| Compound | Symmetry | Method | Result |
|---|---|---|---|
| SnO2 (tin oxide) | P6222, No. 180 | DFT-LDA | unit cell volume (Z = 3) 195.8 Å³ |
| Ti3AlO (titanium aluminum oxide) | Pm-3m, No. 221 | DFT (r2SCAN) | unit cell volume (5 atoms) 69.25 Å³; volume per atom 13.85 Å³ |
| intermetallic Ag3CuAl4 | Pmmm, No. 47 | DFT (PBEsol) | unit cell volume (8 atoms) 124.0 Å³; volume per atom 15.50 Å³ |
| Mg3CdO4 (magnesium cadmium oxide) | Pmm2, No. 25 | DFT (r2SCAN) | unit cell volume 97.84 Å³; number of formula units Z 1 |
| BaSrZn2Si2 (barium strontium zinc silicide) | P4mm, No. 99 | PET-OMAD-S (machine-learned potential) | unit cell volume 140.7 Å³; number of formula units Z 1 |
| BaAcSiO3N | Pnma, No. 62 | SCAN | unit cell volume (Z = 4) 429.5 Å³ |
| Zn5CdSiO8 | Immm, No. 71 | hybrid DFT (HSE06) | unit cell volume (Z = 2) 318.5 Å³ |
| Cu7Mn3O10 (copper manganese oxide) | C2/m, No. 12 | DFT (r2SCAN) | unit cell volume 546.0 Å³; number of formula units Z 2; volume per atom 13.65 Å³ |
| marcasite-type RuP2 | Pnnm, No. 58 | r2SCAN+rVV10 | unit cell volume (Z = 2) 86.94 Å³ |
| orthorhombic Zr3N4 | - | DFT (r2SCAN) | unit cell volume (Z = 4) 347.8 Å³ |
| Ag3TlBi2O6 (silver thallium bismuth oxide) | C2/m, No. 12 | DFT (r2SCAN) | unit cell volume (Z = 2) 423.6 Å³; volume per atom 17.65 Å³ |
| intermetallic CoPd | Pm-3m, No. 221 | PW91 | unit cell volume 27.04 Å³; number of atoms in the cell 2; volume per atom 13.52 Å³ |
| Ta2S5 (tantalum sulfide) | Cmmm, No. 65 | DFT (r2SCAN) | unit cell volume 344.0 Å³; number of formula units Z 2 |
| Zn2Te3O8 | C2/c, No. 15 | DFT (r2SCAN) | unit cell volume (52 atoms) 769.1 Å³; volume per atom 14.79 Å³ |
| Pt2InP (platinum indium phosphide) | Pmn21, No. 31 | PET-OMAD-S (machine-learned potential) | unit cell volume (8 atoms) 134.4 Å³ |
| intermetallic RhPt3 | Pm-3m, No. 221 | vdW-DF | unit cell volume 63.76 Å³; number of atoms in the cell 4 |